Compound; Symmetry; System; Theory; Remark; Result
chalcopyrite GaAgSe2; -; gallium vacancy (V_{Ga}), Δμ at the growth limit of lowest defect ΔH_f; r²SCAN+rVV10 with HSE06 band edges; further charges may be stable; "formation energy with Fermi level at valence band top (charge +3) 2.42 eV; formation energy with Fermi level at valence band top (charge +2) 2.16 eV; formation energy with Fermi level at valence band top (charge +1) 2.25 eV; formation energy with Fermi level at valence band top (charge -2) 3.12 eV; formation energy with Fermi level at valence band top (charge -3) 4.31 eV"
La2Sr2As3; R-3m; -; r²SCAN+rVV10; the magnetic order is undecided; "largest atomic moment 0.04 μB; magnetisation 0.05 T; size of the spin polarisation at Fermi level 6 %"
CaSrNBr; R-3m; -; LDA; -; mean electron effective mass 0.55 electron masses
SnPb; Pmna; -; r²SCAN; -; lowest optical phonon at the zone centre (negative if imaginary) 10.86 cm⁻¹